Calculated properties

Calculations on Rb2Ac2PaS6 [C2/m] with r²SCAN+rVV10 yield an electrons per atom (filled shells, Pa 5f) of 1.8, a band centre from the valence band top (filled shells, Pa 5f) of -1.25 eV, an electrons per atom (filled shells, S 3p) of 4.7 and a band centre from the valence band top (filled shells, S 3p) of -3.26 eV.